When BaP2Sn2 (R-3m, #166) is calculated with HSE06+D3 (remark: without scattering by electrons), the κ_L along a at 300 K (HSE06, BTE) is 10.22 W/mK, the κ_L along b at 300 K (BTE, HSE06) is 10.22 W/mK, the c-axis κ_l at T = 300 K obtained by solving the BTE at the HSE06 level is 8.22 W/mK, the largest principal value of the lattice thermal conductivity tensor at 300 K (HSE06, phonon BTE) is 10.22 W/mK and the mean phonon thermal conductivity κ_ph at 300 K for isotopically pure material (Boltzmann transport, HSE06) is 10.37 W/mK.
We ran HSE06 on perovskite LaO3Tm and found that its κ_L along a at 300 K (HSE06, BTE) is 2.32 W/mK, its κ_L along b at 300 K (BTE, HSE06) is 2.33 W/mK, its c-axis κ_l at T = 300 K obtained by solving the BTE at the HSE06 level is 2.22 W/mK, its thermal-conductivity-weighted median phonon mean free path at 300 K from HSE06 BTE calculations is 28.8 nm, its mean phonon thermal conductivity κ_ph at 300 K for isotopically pure material (Boltzmann transport, HSE06) is 2.29 W/mK and its relative contribution of four-phonon processes to the scattering of heat-carrying modes at 300 K, from the Boltzmann transport equation with HSE06 is 23.1 %.
We ran HSE06 on alpha-NaFeO2-type SrHfN2 (R-3m) and found that its κ_L along a at 300 K (HSE06, BTE) is 8.73 W/mK, its κ_L along b at 300 K (BTE, HSE06) is 8.73 W/mK, its c-axis κ_l at T = 300 K obtained by solving the BTE at the HSE06 level is 6.22 W/mK, its thermal-conductivity-weighted median phonon mean free path at 300 K from HSE06 BTE calculations is 11.3 nm, its mean phonon thermal conductivity κ_ph at 300 K for isotopically pure material (Boltzmann transport, HSE06) is 7.93 W/mK and its relative contribution of four-phonon processes to the scattering of heat-carrying modes at 300 K, from the Boltzmann transport equation with HSE06 is 13.0 %.
When AlCdCuTe3 (Cm, #8) is calculated with HSE06, the κ_L along a at 300 K (HSE06, BTE) is 4.80 W/mK, the κ_L along b at 300 K (BTE, HSE06) is 5.87 W/mK, the c-axis κ_l at T = 300 K obtained by solving the BTE at the HSE06 level is 4.90 W/mK, the thermal-conductivity-weighted median phonon mean free path at 300 K from HSE06 BTE calculations is 134.1 nm, the mean phonon thermal conductivity κ_ph at 300 K for isotopically pure material (Boltzmann transport, HSE06) is 5.27 W/mK and the relative contribution of four-phonon processes to the scattering of heat-carrying modes at 300 K, from the Boltzmann transport equation with HSE06 is 16.0 %.